Formula, Symmetry, Functional, Result
NiSc2SbO6, P-31m, r2SCAN+U+rVV10, volume of the unit cell (10 atoms) 122.4 Å³; volume per atom 12.24 Å³
rhombohedral W5Mo3 intermetallic, "R32, No. 155", PBEsol, conventional cell volume (hexagonal axes) 379.8 Å³; number of formula units Z 3; volume per atom 15.83 Å³
monoclinic Na4Cu2I5Cl, "C2/m, No. 12", HSE06, cell volume (24 atoms) 708.0 Å³; volume per atom 29.50 Å³
monoclinic Ir3AgCu4 intermetallic, "Cm, No. 8", PBEsol, conventional cell volume (16 atoms) 211.9 Å³
MgGeP2, I-42d, r2SCAN+D3(BJ), unit-cell volume 347.7 Å³; number of formula units Z 4; volume per atom 21.73 Å³
rhombohedral yttrium manganese silicide Y2Mn3Si, "R-3m, No. 166", r2SCAN, unit cell volume (hexagonal axes) 344.0 Å³; number of formula units Z 3
tetragonal MgZnGe2As4, "I-4, No. 82", r2SCAN+rVV10, conventional cell volume 373.6 Å³; number of formula units Z 2
cubic tin silicide Sn5Si3, "P-43m, No. 215", GFN1-xTB (tight binding), volume of the unit cell (8 atoms) 231.9 Å³; volume per atom 28.98 Å³
monoclinic SrZnInCd2 intermetallic, "C2, No. 5", HSE06, volume of the conventional unit cell (10 atoms) 257.4 Å³; volume per atom 25.74 Å³
orthorhombic TiMoAuAl5 intermetallic, "Pmm2, No. 25", PET-MAD-S 1.6 (machine-learned potential), conventional cell volume (Z = 1) 122.9 Å³
NaAlTe2, P-3m1, PBEsol+D3(BJ), unit cell volume 101.7 Å³; number of atoms in the cell 4
Al3BC3, P63/mmc, r2SCAN+rVV10, volume of the unit cell 158.5 Å³; number of formula units Z 2; volume per atom 11.32 Å³
tetragonal scandium indium nitride ScInN2, "P4/mmm, No. 123", PET-OMAD-S (machine-learned potential), volume of the conventional unit cell 47.66 Å³; number of atoms in the cell 4
orthorhombic hafnium zirconium titanium nitride HfZrTi2N4, "Pmmm, No. 47", r2SCAN, cell volume (8 atoms) 86.41 Å³
SrMgPdGe2, I-4m2, MACE-MPA-0 (machine-learned potential), volume of the conventional unit cell (Z = 2) 213.3 Å³; volume per atom 21.33 Å³
monoclinic RuCo2Ni2 intermetallic, "C2/m, No. 12", vdW-DF2, unit cell volume (10 atoms) 124.1 Å³; volume per atom 12.41 Å³
monoclinic plumbic oxide, "C2/m, No. 12", PBEsol, volume of the unit cell (Z = 6) 265.5 Å³
monoclinic Ba2SrIn2AsP3, "Cm, No. 8", PBEsol, volume of the conventional unit cell 497.3 Å³; number of formula units Z 2; volume per atom 27.63 Å³
Cu2Sb, P4/nmm, PET-OMAD-S (machine-learned potential), conventional cell volume (Z = 2) 94.60 Å³; volume per atom 15.77 Å³
Al5N2As3, R3m, HSE06, "cell volume (hexagonal axes, Z = 3) 520.5 Å³"
monoclinic Sn8SSe5Te2, "Pm, No. 6", rev-vdW-DF2, unit cell volume 455.3 Å³; number of formula units Z 1; volume per atom 28.46 Å³
Ba5As2O2, P4/mmm, r2SCAN, cell volume (Z = 1) 279.8 Å³; volume per atom 31.09 Å³
tetragonal YZrCu2 intermetallic, "P4/mmm, No. 123", r2SCAN, volume of the conventional unit cell (4 atoms) 76.00 Å³; volume per atom 19.00 Å³
rhombohedral rubidium sodium lithium arsenide RbNaLiAs, "R3m, No. 160", PET-OMat-S (machine-learned potential), unit cell volume (hexagonal axes) 374.8 Å³; number of atoms in the cell 12
Mn3Al2Si3O12 garnet, -, r2SCAN+U, volume of the unit cell 1570 Å³; number of formula units Z 8
rhombohedral copper niobium oxide CuNbO3, "R3c, No. 161", r2SCAN+U+rVV10, unit cell volume (hexagonal axes) 331.8 Å³; number of formula units Z 6
hexagonal germanium(IV) selenide, "P6_222, No. 180", LDA, cell volume (9 atoms) 294.9 Å³; volume per atom 32.77 Å³
Mo2Ti2CN3, P3m1, MACE-MPA-0 (machine-learned potential), cell volume V 80.52 Å³; number of formula units Z 1
trigonal strontium cobalt fluoride SrCo2F6, "P-31m, No. 162", r2SCAN+U, unit cell volume (9 atoms) 129.1 Å³
NiCuAl2, P4/mmm, PET-OMat-S (machine-learned potential), conventional cell volume 50.11 Å³; number of formula units Z 1; volume per atom 12.53 Å³
zinc metagermanate ilmenite, -, MACE-MPA-0 (machine-learned potential), unit-cell volume (hexagonal axes) 310.1 Å³; number of atoms in the cell 30; volume per atom 10.34 Å³
orthorhombic KLaSi(CN2)4, "P2_12_12, No. 18", r2SCAN, cell volume V 497.7 Å³; number of formula units Z 2